CaGe₄O₉ (No. 5), at 600 K / DFT-r2SCAN / lattice thermal conductivity 2.7 W/(m K) / isotopically pure lattice thermal conductivity 2.7 W/(m K) / lattice thermal conductivity in 100 nm grains 2.3 W/(m K) / lattice thermal diffusivity 0.88 mm²/s / isochoric heat capacity 3.08 MJ/(m³ K) / heat capacity weighted anharmonic linewidth percent of frequency 4.2
chalcopyrite CdGeAs2 (I-42d), at 600 K / r2SCAN+rVV10 / lattice thermal conductivity (a) 2.9 W/(m K) / lattice thermal conductivity (b) 2.9 W/(m K) / lattice thermal conductivity (c) 3.1 W/(m K)
NiSrTeO₆ (No. 149), at 300 K / r2SCAN+U / lattice thermal conductivity (a) 13 W/(m K) / lattice thermal conductivity (b) 13 W/(m K) / lattice thermal conductivity (c) 6.0 W/(m K)
SnCrKS₄ (No. 6), at 300 K / DFT-r2SCAN / lattice thermal conductivity 3.4 W/(m K) / isotopically pure lattice thermal conductivity 3.4 W/(m K) / lattice thermal conductivity in 100 nm grains 2.3 W/(m K) / lattice thermal diffusivity 2.2 mm²/s / isochoric heat capacity 1.53 MJ/(m³ K) / heat capacity weighted anharmonic linewidth percent of frequency 2.3
TiCu2 (Cmcm), at 300 K / DFT-r2SCAN (remark: metallic, and in good metals electrons carry most of the heat; the lattice part leaves out scattering by electrons, so may be too high) / lattice thermal conductivity 8.4 W/(m K) / isotopically pure lattice thermal conductivity 8.6 W/(m K) / lattice thermal conductivity in 100 nm grains 6.8 W/(m K) / lattice thermal diffusivity 2.8 mm²/s / isochoric heat capacity 2.95 MJ/(m³ K) / heat capacity weighted anharmonic linewidth percent of frequency 1.0
NbPdCa₂O₆ (No. 11), at 600 K / DFT-r2SCAN / lattice thermal conductivity (a) 2.8 W/(m K) / lattice thermal conductivity (b) 3.2 W/(m K) / lattice thermal conductivity (c) 2.5 W/(m K)
Er₂O₂CN₂ (No. 164), at 600 K / DFT-r2SCAN / lattice thermal conductivity 4.0 W/(m K) / isotopically pure lattice thermal conductivity 4.0 W/(m K) / lattice thermal conductivity in 100 nm grains 3.4 W/(m K) / lattice thermal diffusivity 1.5 mm²/s / isochoric heat capacity 2.71 MJ/(m³ K) / heat capacity weighted anharmonic linewidth percent of frequency 6.3
Ni₃Li₂AsO₈ (No. 148), at 600 K / r2SCAN+U / lattice thermal conductivity 9.6 W/(m K) / isotopically pure lattice thermal conductivity 9.7 W/(m K) / lattice thermal conductivity in 100 nm grains 6.7 W/(m K) / lattice thermal diffusivity 2.4 mm²/s / isochoric heat capacity 3.93 MJ/(m³ K) / heat capacity weighted anharmonic linewidth percent of frequency 1.7
HfNi₂GeO₆ (No. 146), at 300 K / r2SCAN+U / lattice thermal conductivity 12 W/(m K) / isotopically pure lattice thermal conductivity 12 W/(m K) / lattice thermal conductivity in 100 nm grains 5.7 W/(m K) / lattice thermal diffusivity 3.8 mm²/s / isochoric heat capacity 3.04 MJ/(m³ K) / heat capacity weighted anharmonic linewidth percent of frequency 1.6
La3SbO3 (C2/m), at 300 K / DFT-r2SCAN / lattice thermal conductivity 2.6 W/(m K) / isotopically pure lattice thermal conductivity 2.6 W/(m K) / lattice thermal conductivity in 100 nm grains 1.9 W/(m K) / lattice thermal diffusivity 1.5 mm²/s / isochoric heat capacity 1.68 MJ/(m³ K) / heat capacity weighted anharmonic linewidth percent of frequency 3.2
MgCa₂P₂ (No. 36), at 300 K / DFT-r2SCAN / lattice thermal conductivity (a) 4.8 W/(m K) / lattice thermal conductivity (b) 3.0 W/(m K) / lattice thermal conductivity (c) 3.8 W/(m K)
RbPSe₂S (No. 71), at 300 K / r2SCAN+rVV10 / lattice thermal conductivity 0.46 W/(m K) / isotopically pure lattice thermal conductivity 0.46 W/(m K) / lattice thermal conductivity in 100 nm grains 0.42 W/(m K) / lattice thermal diffusivity 0.35 mm²/s / isochoric heat capacity 1.29 MJ/(m³ K) / heat capacity weighted anharmonic linewidth percent of frequency 7.9
ZnBaCl₄ (No. 60), at 300 K / r2SCAN+rVV10 / lattice thermal conductivity 0.68 W/(m K) / isotopically pure lattice thermal conductivity 0.68 W/(m K) / lattice thermal conductivity in 100 nm grains 0.60 W/(m K) / lattice thermal diffusivity 0.48 mm²/s / isochoric heat capacity 1.41 MJ/(m³ K) / heat capacity weighted anharmonic linewidth percent of frequency 5.1
Cd₂As₃I (No. 15), at 600 K / r2SCAN+rVV10 / lattice thermal conductivity 0.78 W/(m K) / isotopically pure lattice thermal conductivity 0.78 W/(m K) / lattice thermal conductivity in 100 nm grains 0.61 W/(m K) / lattice thermal diffusivity 0.51 mm²/s / isochoric heat capacity 1.54 MJ/(m³ K) / heat capacity weighted anharmonic linewidth percent of frequency 5.6
Cu₃Sr₂O₄Br₂ (No. 139), at 300 K / DFT-r2SCAN / lattice thermal conductivity 3.6 W/(m K) / isotopically pure lattice thermal conductivity 3.6 W/(m K) / lattice thermal conductivity in 100 nm grains 2.9 W/(m K) / lattice thermal diffusivity 1.8 mm²/s / isochoric heat capacity 1.97 MJ/(m³ K) / heat capacity weighted anharmonic linewidth percent of frequency 2.8
Cu₂B₂Se₃S (No. 5), at 600 K / DFT-r2SCAN / lattice thermal conductivity (a) 3.5 W/(m K) / lattice thermal conductivity (b) 3.3 W/(m K) / lattice thermal conductivity (c) 3.3 W/(m K)